(101) Ac2 Hf1 Mg1 Te6 surface in P2_1/c | r2SCAN+rVV10 | surface energy γ 0.6 J m⁻²